Formula, Space group, Case, Functional, Result
InAl3AsSb3, No. 38, "Ga replacing Al (Ga_Al) (next to 1 As and 3 Sb), substitution level 1/12", RS-DDH, calculated largest gap near E_F 0.833 eV; calculated HOMO-LUMO energy gap ΔE_HL 0.833 eV
Ga3AlN3P, No. 160, ε_biax = -0.5% in the (0001) plane, GW (G₀W₀@HSE06), calculated lowest direct band-gap energy E_dir 1.276 eV
Fe2Rh, P4/mmm, -, r2SCAN meta-GGA, rhodium site moment 1.04 μ_B
MgPb2Bi2, No. 36, -, r2SCAN+rVV10, calculated band gap E_g 0.00 eV